Computed values

CoYSrO₄ (I4mm)
functional: DFT (r2SCAN)
remark: signs depend on the cell's orientation
second-order NLO tensor element d31: -14.7 pm/V
second-order NLO tensor element d33: -5.04 pm/V

AlSiCN (P3m1)
functional: DFT (r2SCAN)
remark: signs depend on the cell's orientation
second-order NLO tensor element d22: -3.84 pm/V
second-order NLO tensor element d31: 1.89 pm/V
second-order NLO tensor element d33: 1.55 pm/V

Sn₂PdRuNb₂ (I-42d)
functional: DFT (r2SCAN)
remark: signs depend on the cell's orientation
second-order NLO tensor element d14: -222 pm/V

Al₂ZnSe₂S₂ (C2)
functional: DFT (r2SCAN)
remark: signs depend on the cell's orientation
second-order NLO tensor element d23: -10.7 pm/V
second-order NLO tensor element d16: 9.40 pm/V
second-order NLO tensor element d22: 1.82 pm/V
second-order NLO tensor element d14: 0.87 pm/V

TiZnSb₂O₆ (P1)
functional: DFT (r2SCAN)
remark: signs depend on the cell's orientation
second-order NLO tensor element d11: -9.10 pm/V
second-order NLO tensor element d32: -7.32 pm/V
second-order NLO tensor element d31: -4.36 pm/V
second-order NLO tensor element d22: 3.46 pm/V
second-order NLO tensor element d16: 2.18 pm/V
second-order NLO tensor element d33: 1.86 pm/V

Ge2B2O5 (P1)
functional: DFT (r2SCAN)
remark: signs depend on the cell's orientation
second-order NLO tensor element d12: -1.39 pm/V
second-order NLO tensor element d13: 1.23 pm/V
second-order NLO tensor element d33: -1.06 pm/V
second-order NLO tensor element d11: 0.88 pm/V
second-order NLO tensor element d16: 0.88 pm/V
second-order NLO tensor element d22: -0.82 pm/V